Calculations on Ba6MgAg in I4/mmm with HSE03 yield a bulk modulus B of 11 GPa.
With DFT (r2SCAN), we obtain for Mg2Rh5CuSi2 in P4/mbm a ratio of absorption cross-section to particle volume for a small sphere suspended in water at wavelengths of 400 to 700 nm of 19 μm²/μm³ and a ratio of absorption cross-section to particle volume for a small sphere suspended in water at wavelengths of 700 to 1350 nm of 5.7 μm²/μm³.
Calculations on cubic LiVRuSi in F-43m with DFT (r2SCAN) yield a hole eff. mass (directional harmonic avg.) of 0.707 mₑ, a Hill shear modulus of 99.70 GPa, a VRH-averaged elastic modulus E of 254.5 GPa, an elastic stiffness coefficient c11 of 270.6 GPa and an elastic stiffness coefficient c12 of 149.3 GPa.
Calculations on tetragonal La2Rh4AlGe3 in P-4m2 with DFT (r2SCAN) yield an average QTAIM charge of La of 1.59 e, an average QTAIM charge of Rh of -1.15 e, an average QTAIM charge of Al of 1.62 e and an average QTAIM charge of Ge of -0.06 e.
Calculations on orthorhombic Ag3CuF8 in C222 with r²SCAN + spin-orbit coupling yield a local orbital moment on Cu with [1 0.01 0] as the spin quantisation axis of 0.039 μ_B and an orbital moment per Cu atom (M ∥ c) of 0.038 μ_B.
Calculations on rhombohedral HfZr3Se8 in R-3m with HSE06+D3 yield an average volume per atom of 26.6 Å³/atom.
Calculations on triclinic NbVF6 in P-1 with r²SCANh yield an E_g (r2SCANh) of 1.36 eV and a difference between the direct and fundamental band gaps (r2SCANh) of 0.06 eV.
Calculations on Mo5TeO16 in Pma2 with DFT (r2SCAN) yield a formation enthalpy of -1.95 eV atom⁻¹.
Calculations on a (0001)-oriented hexagonal VSn2 surface in P6422 (7.3 Å film) with HSEsol yield a net magnetization of 0.95 μB/atom.
Calculations on triclinic C20H20MnN2O8 in P-1 with r²SCAN+rVV10 yield a μ_0M_s of 0.13 T.
Calculations on cubic Ba3CaAu in Pm-3m with DFT (r2SCAN) yield an interband part of Im ε(ω) at a photon energy of 0.5 eV of 52, an interband part of Im ε(ω) at a photon energy of 0.75 eV of 36, an interband part of Im ε(ω) at a photon energy of 1 eV of 27, an interband part of Im ε(ω) at a photon energy of 1.25 eV of 27, an interband part of Im ε(ω) at a photon energy of 1.5 eV of 16 and an interband part of Im ε(ω) at a photon energy of 2 eV of 4.5.
With hybrid DFT (HSE06), we obtain for a gallium vacancy defect next to a substitutional lithium impurity at the zinc site (VGa–LiZn) in monoclinic InGaZnO4 in P2/m (an ordered alloy) (remark: Li_Zn–v_Ga(0) can rearrange into a lower defect; Li_Zn–v_Ga can rearrange into a lower defect) a spin magnetic moment in the 0 charge state of 2 μ_B.